Simulation summary

CdSnSbP [No. 9], T = 600 K by r²SCAN+rVV10 -> phonon frequency below which 50% of the heat is carried 27 cm⁻¹, phonon frequency below which 90% of the heat is carried 74 cm⁻¹
MgZn2O3 [No. 44], T = 300 K by r2SCAN meta-GGA -> phonon frequency below which 50% of the heat is carried 75 cm⁻¹, phonon frequency below which 90% of the heat is carried 172 cm⁻¹
strontium copper tetrasilicate (SrCuSi4O10) [No. 130], T = 300 K by r2SCAN meta-GGA -> phonon frequency below which 90% of the heat is carried 510 cm⁻¹
ZnGaCrO4 [No. 74], T = 600 K by r²SCAN+U -> phonon frequency below which 50% of the heat is carried 70 cm⁻¹, phonon frequency below which 90% of the heat is carried 199 cm⁻¹
Zn3Ti2O7 [No. 36], T = 300 K by r2SCAN meta-GGA -> phonon frequency below which 50% of the heat is carried 55 cm⁻¹, phonon frequency below which 90% of the heat is carried 255 cm⁻¹
GaRhSe3 [No. 62], T = 300 K by r²SCAN+rVV10 -> phonon frequency below which 50% of the heat is carried 45 cm⁻¹, phonon frequency below which 90% of the heat is carried 93 cm⁻¹